crystal; symmetry; method; formation energy [eV per atom]; measured
Y4Ga3Al; Pmm2; r2SCAN; -0.7; -
Li2PbGeSe4; I-42m, no. 121; PBEsol; -0.7; -
ZnCr4Se8; F-43m; r2SCAN; -0.8; -
3R-MoS2; R3m; rVV10; -1.0; MoS2 (P63/mmc): formation enthalpy -276.1 kJ/mol (single crystal, 298 K)
Tl4Ca3F10; I4/mmm, no. 139; r2SCAN; -3.1; -
LaNi3CuZn; P2/m, no. 10; r2SCAN; -0.3; -
Sr6SeSTe4; C2/m, no. 12; MACE-MPA-0 (machine-learned potential); -1.9; -
CuNi2O4; Fd-3m, no. 227; r2SCAN; -1.0; -
VMnPd6; P4/mmm, no. 123; r2SCAN; -0.3; -
Cu3NiCl8; C2/m; r2SCAN+U+rVV10; -0.8; -
Hf2Ti3ZrN6; P-3m1; PBEsol; -1.9; -
defect chalcopyrite CdIn2Te4; -; SCAN; -0.4; -
AuInSn; C2/m, no. 12; PBEsol; -0.2; -
Mn9Co4Po3; Cmmm, no. 65; r2SCAN; -0.2; -
CuAu-ordered InGaSb2; P-4m2; LAK; -0.3; -
TiIrCu4; F-43m, no. 216; PBEsol; -0.2; -